First-principles data

crystal  space group  functional  result
Al1 As1 Ga3 N3  P3m1, no. 156  r2SCAN  unit cell volume 109.4 Å³; number of atoms in the cell 8
Te4O6Cl3F  P1  r2SCAN+D3(BJ)  unit cell volume 264.3 Å³; number of atoms in the cell 14
Cu1 Ga2 I1 Te3  Cm, no. 8  r2SCAN+rVV10  unit cell volume 423.6 Å³; number of formula units Z 2; volume per atom 30.26 Å³
Ac1 Fe1 H6 Li1  P3m1, no. 156  mBEEF  unit cell volume (Z = 1) 88.81 Å³